First-principles data

DFT-HSE06 predicts that a film with its surfaces parallel to the (110) planes of Zn2CaSr3 (approx. thickness 8 Å, Ba instead of the outermost Ca) has an electron work function of 2.65 eV.
r2SCAN+rVV10 predicts that In3YTe4 [R-3m] has a ρλ figure of merit along the worst transport axis of 179 ×10⁻¹⁶ Ω m².
r2SCAN+rVV10 predicts that Cs3NbOS3 [R3m] has a magnitude of C_Q(Nb) of 4.07 MHz, a max. NQR freq. (Nb) of 0.679 MHz, a zz component of the O electric-field-gradient tensor in its principal axis system of -0.89 ×10²¹ V/m², a η_Q(O) of 0.00, a magnitude of C_Q(O) of 0.553 MHz and a max. NQR freq. (O) of 0.166 MHz.
r2SCAN+rVV10 gives Ra2PI [R-3m] a formation energy from the elements of -1.57 eV/atom.
HSE06+BSE gives C4H10N4Se2 [P2_1/c] a lowest direct exciton binding energy of 1.262 eV.
r2SCAN+SOC gives SrGeO3 [P21/c] a magnitude of the valence-band spin splitting of 0.00 meV, a valence-band spin-splitting strength α_v of 0.00 eV Å, a SOC-induced conduction-band spin splitting of 0.00 meV and a linear spin-splitting coefficient of the conduction band of 0.00 eV Å.
DFT-r2SCAN gives SbO5As [P2_12_12_1] (temp. 600 K) a 100 × F_cubic/F_harmonic at classical thermal displacements of 20, a four-phonon scattering as a percentage of all scattering of heat-carrying phonons of 19 and a coherence contribution to lattice thermal conductivity in percent of 16.
DFT-r2SCAN predicts that CuZnP2O7 [P-1] (at 300 K) has a median free path of the heat carriers of 28 nm, a median phonon group velocity (heat-carrying modes) of 2.9 km/s and a median relaxation time τ of the heat carriers of 8.0 ps.
DFT-r2SCAN gives IrK6F12 [R-3] a cell volume per atom of 20.9 Å^3/atom.
r2SCAN+rVV10 predicts that RbAsTe2 [P1] has a distance to the convex hull of 66 meV per atom, an atomisation energy per atom of 2.71 eV/atom, a density ρ of 4.62 g/cc and a formation energy per atom including spin-orbit coupling of -0.484 eV/atom.
DFT-r2SCAN gives Al4PdRhSc2 [Amm2] (remark: metallic, and in good metals electrons carry most of the heat) a Pugh ratio (K/G) of 2.16, a longitudinal acoustic velocity of 6.14 km/s, a transverse sound velocity of 3.28 km/s, an average acoustic velocity of 3.67 km/s, a Debye temperature θ_D of 423 K and a κ_ph,min of 1.1 W/(m K).
DFT-r2SCAN gives AlNb3Mg2B12 [P6/mmm] a cell volume per atom of 9.2 Å^3/atom.
r2SCAN+SOC predicts that Pt3Ba2O8 [C2/m] (remark: The undoped crystal's own electrons and holes change the coefficient by 10 μV/K or more up to 10¹⁸ per cm³ at 900 K, and the second set's often at heavier doping and lower temperature too. Those values hang on the gap, and on giving electrons and holes the same relaxation time. r2SCAN usually makes a gap too narrow. HSE06 gives these bands a gap of 2.56 eV) has an undoped thermopower S at 600 K with relaxation time inversely proportional to the DOS of 772 uV/K and an undoped thermopower S at 900 K with relaxation time inversely proportional to the DOS of 535 uV/K.
PBEsol+DMFT predicts that the (1 0 1) facet of AgAu4Mn [P4/mmm] (9.4 Å thin film) (remark: not the ground state) has a maximum dynamically screened moment of a d shell in the paramagnetic state of 4.044 μB and a maximum equal-time d-shell moment of 4.109 μB.
DFT-r2SCAN predicts that Au3Ag13 [Amm2] has a density ρ of 11.94 g/cc, an energy above the lowest-energy combination of other phases of 6 meV per atom, an atomisation energy per atom of 3.01 eV/atom and an electronic density of states at the Fermi level N(E_F) of 0.24 per eV per atom.
r2SCAN+rVV10 predicts that PuLa3Cs4Te8 [R-3m] has a magnetization of 0.086 T.
DFT-r2SCAN gives Co2Pt2GeSi [P4mm] (remark: metallic, and in good metals electrons carry most of the heat) a Pugh ratio (K/G) of 4.03, a longitudinal acoustic velocity of 4.64 km/s, a transverse sound velocity of 2.00 km/s, an average acoustic velocity of 2.26 km/s, a Debye temperature θ_D of 285 K and a κ_ph,min of 0.86 W/(m K).
r2SCAN+rVV10 predicts that ZnPdB2O6 [P2_1/c] has a calculated bandgap energy of 1.06 eV.
r2SCAN+rVV10 predicts that InP(110) on top of BaTiF6(01-12) has an ideal work of separation of 0.374 J m-2, a minimum distance across the interface d_min of 2.27 Å and an interfacial dipole energy of 0.617 eV.
DFT-r2SCAN predicts that InPd2RhSc4 [R-3m] has an absorption cross section per unit volume of a small sphere in water from 400 to 700 nm of 23 μm²/μm³ and an absorption cross section per unit volume of a small sphere in water from 700 to 1350 nm of 7.8 μm²/μm³.
r2SCAN+rVV10 gives XeF3(10-1) on top of hexagonal BN(0001) an ideal work of separation of 0.16 J m-2, a minimum distance across the interface d_min of 2.67 Å and an interfacial dipole energy of 0.03 eV.
DFT-r2SCAN predicts that Cu2SiSe3 [Cmc2_1] (remark: signs depend on the cell's orientation) has a second-order NLO tensor element d33 of 64.3 pm/V, a second-order NLO tensor element d31 of -34.4 pm/V and a second-order NLO tensor element d32 of -23.1 pm/V.
DFT-r2SCAN gives Ca2B2O5 [P2_1/c] (temp. 300 K) a wavenumber below which vibrational modes carry 50% of the heat current of 74 1/cm and a wavenumber below which vibrational modes carry 90% of the heat current of 190 1/cm.
r2SCAN+rVV10 gives RhTeBr [P3m1] a calculated smallest valence-to-conduction band separation at the same k-point of 1.39 eV and a calculated fundamental gap including spin–orbit effects of 0.88 eV.